First-principles data

1. Li2CN2 (I4/mmm, tetragonal), +1% (001) biaxial strain: PBEsol directional harmonic mean hole mass ⟨1/mh*⟩⁻¹ 1.114 m₀, energy difference ΔE with respect to the unstrained lattice 0.385 meV atom⁻¹, average in-plane normal stress (+ tensile, − compressive) 0.642 GPa
2. ZrPd5As (zirconium palladium arsenide) (P4/mmm, tetragonal): HSE06 electronic DOS in a window of about ±0.4 eV centered on the Fermi energy 0.283 states/eV per atom
3. intermetallic Sm3Rh3Al (Cmcm, orthorhombic): r²SCAN V/N 21.2 A^3/atom
4. glassy Sn0.53In0.31Al0.16O1.765: r2SCAN with HSE06's shift (remark: a learned potential made the glass) refractive index n at λ = 633 nm 2.033